Calculated properties

According to r2SCAN+rVV10, C10H13ClO2 (space group P21) has an average QTAIM charge of C of 0.20 e, an average QTAIM charge of H of 0.04 e, an average QTAIM charge of O of -1.16 e and an average QTAIM charge of Cl of -0.25 e.

At the r2SCAN level, the (001) facet of CaRhIr (space group P4122) shows a surface formation energy of 1.76 J m-2.

At the r2SCAN+rVV10 with HSE06 band edges level, R-3c Al2O3(0001) on Pa-3 RuTe2(111) shows a valence band discontinuity ΔEv (positive if higher in Al2O3) of -0.149 eV and a conduction band discontinuity ΔEc (positive if higher in Al2O3) of 7.35 eV.

According to r2SCAN, Sc4Ni2Cu (space group R-3m) has an interband imaginary permittivity ε″ at 3 eV of 11 and an interband imaginary permittivity ε″ at 5 eV of 8.5.

According to HSE06, Na2Li2ZrSO3 (space group Cm) has a ρ of 3.167 g/cc, a ⟨dNN⟩ of 2.088 Å, a unit cell dimension a of 11.28 Å, a b-axis lattice constant of 3.319 Å, a c lattice constant of 8.092 Å and a β angle of the conventional unit cell of 126.9 degrees.

According to r2SCAN, Y2CuAl3 (space group P63/mmc) has a resistivity–mean free path product along the worst axis of 17.9 ×10⁻¹⁶ Ω m².

According to PBEsol, LaZrPd2Sb2 (space group P-3m1) has a K0 of 104 GPa.

At the r2SCAN+rVV10 level, PtTeSe4 (space group C2/m) shows an elastic stiffness C11 of 35.8 GPa, an elastic stiffness C12 of 18.9 GPa, an elastic stiffness C13 of 23.0 GPa, an elastic stiffness C22 of 118 GPa, an elastic stiffness C23 of 25.0 GPa and an elastic stiffness C33 of 69.4 GPa.

According to r2SCAN+rVV10 with HSE06 band edges, the PbSe(100) [Fm-3m]/Ge(100) [Fd-3m] heterojunction has a valence band discontinuity ΔEv (positive if higher in PbSe) of -0.390 eV and a conduction band discontinuity ΔEc (positive if higher in PbSe) of -0.750 eV.

At the r2SCAN+rVV10 level, Rb2SnBr2Cl4 (space group I4/mmm) shows a rubidium electric field gradient (Vzz) of 0.48 ×10²¹ V/m², an EFG asymmetry (Rb) of 0.00, a magnitude of the Rb quadrupole coupling constant of 1.56 MHz, a highest zero-field quadrupole resonance frequency of the Rb nuclei of 0.782 MHz, a tin electric field gradient (Vzz) of -0.62 ×10²¹ V/m² and an EFG asymmetry (Sn) of 0.00.

According to r2SCAN, ordered Sr0.5Ca0.5O (space group R-3m) has a m*_DOS (electrons) of 1.3 m_0, a conduction band effective density of states Nc at 300 K of 3.6e+19 cm⁻³, an energy separation to the next conduction band of 3.32 eV, an effective hole mass of 1.5 m_0, a DOS effective mass m*_DOS (holes) of 2.8 m_0 and a NV (300 K) of 1.2e+20 cm⁻³.

At the r2SCAN shifted to the HSE06 gap level, LiInTeS4 (space group Imma) shows a refractive index in the long-wavelength limit of 3.03, a high-frequency relative permittivity of 9.17, a n at 589 nm of 3.67, a long-wavelength birefringence of 0.184, an optical anisotropy Δn (589 nm) of 0.405 and an absorption threshold for vertical transitions at α = 1 μm⁻¹ of 1.84 eV.